Crystal & Space group & Method & Result \\
\hline
Y₂LaTe₃ & P3̄m1, no. 164 & r2SCAN+rVV10 & real part ε1 of the complex permittivity for 633 nm light -1.7; absorptive part ε2 of the complex permittivity for 633 nm light 3.3 \\
InY₂La₂ & R3̄m, no. 166 & DFT-r2SCAN & real part ε1 of the complex permittivity for 633 nm light -6.9; absorptive part ε2 of the complex permittivity for 633 nm light 28 \\
Sn₄NiBa₃ & Pmmn, no. 59 & DFT-r2SCAN & real part ε1 of the complex permittivity for 633 nm light 5.1; absorptive part ε2 of the complex permittivity for 633 nm light 11 \\
CrCoPt2 & P4/mmm & DFT-r2SCAN & absorptive part ε2 of the complex permittivity for 633 nm light 38 \\
Ni₅ZrSi₂ & Immm, no. 71 & DFT-r2SCAN & real part ε1 of the complex permittivity for 633 nm light -5.6; absorptive part ε2 of the complex permittivity for 633 nm light 23 \\
InZnV₄C₂ & P6̄m2, no. 187 & DFT-r2SCAN & real part ε1 of the complex permittivity for 633 nm light 8.7; absorptive part ε2 of the complex permittivity for 633 nm light 26 \\
Au₄Pd₃Zr₂ & C2/m, no. 12 & DFT-r2SCAN & real part ε1 of the complex permittivity for 633 nm light 8.1; absorptive part ε2 of the complex permittivity for 633 nm light 21 \\
MnP-type RhAs & - & DFT-r2SCAN & real part ε1 of the complex permittivity for 633 nm light 11; absorptive part ε2 of the complex permittivity for 633 nm light 22 \\
ScNbCoRu & P4mm & DFT-r2SCAN & real part ε1 of the complex permittivity for 633 nm light 13; absorptive part ε2 of the complex permittivity for 633 nm light 22 \\
NaCl-type ScP & - & DFT-r2SCAN & real part ε1 of the complex permittivity for 633 nm light 7.9; absorptive part ε2 of the complex permittivity for 633 nm light 14 \\
InZn₃Ni₂ & P6/mmm, no. 191 & DFT-r2SCAN & real part ε1 of the complex permittivity for 633 nm light 9.2; absorptive part ε2 of the complex permittivity for 633 nm light 14 \\
Pd₃SbAs & C2/m, no. 12 & DFT-r2SCAN & real part ε1 of the complex permittivity for 633 nm light -9.3; absorptive part ε2 of the complex permittivity for 633 nm light 20 \\